DFT results

silver tantalum tungsten oxide AgTaWO6 in #46; Meep, on r2SCAN+rVV10 with the gap of HSE06; efficiency of a flat lens's zone at 633 nm: 33.9 %